First-principles data

r²SCAN predicts that NiH3 (space group #221) has a volume of the unit cell (4 atoms) of 18.38 Å³.
GGA-PBE predicts that MgW2 (space group #227) has a volume of the unit cell of 439.0 Å³ and a number of atoms in the cell of 24.
r²SCAN gives Pd6PbTe (space group #225) a volume of the unit cell (Z = 4) of 539.2 Å³.
r²SCAN gives Cd3Be2S3Te2 (space group I-4m2) a volume of the unit cell of 483.3 Å³ and a number of formula units Z of 2.
r2SCAN+rVV10 gives antiperovskite Ni3CdN a volume of the unit cell of 55.00 Å³ and a number of formula units Z of 1.
r2SCAN+rVV10 predicts that AsS2 (space group #6) has a volume of the unit cell (Z = 2) of 144.7 Å³.
PET-OMAD-S (machine-learned potential) gives cubic antiperovskite Na3OI a volume of the unit cell (5 atoms) of 102.2 Å³ and a volume per atom of 20.44 Å³.
GGA-PBEsol gives Ge3Si (space group #186) a volume of the unit cell of 177.2 Å³ and a number of formula units Z of 2.